First-principles data

Q: What does HSE06 give for Ra(OH)Br·2H2O in P4/nmm?
A: The calculated band gap is 6.18 eV.

Task: estimate the r2SCAN+rVV10 result for Na₂Tl₃AgCl₆ in C2/m, monoclinic.
Answer: electron density of states mass 1.2 m_e, effective density of conduction states at 300 K 3.4e+19 per cm³, distance to the next conduction band 0.84 eV, hole mass 1.4 m_e, hole density of states mass 3.2 m_e and effective density of valence states at 300 K 1.4e+20 per cm³

Q: What does r²SCAN give for Mg2Ga3CrS8 in R-3m?
A: The distance to the next valence band of its spin is 0.00 eV.

Q: What does PBEsol give for Ni substituting for Rh in a sheet of RhAlCl6 (1 in 4)?
A: The substitution energy is 0.81 eV.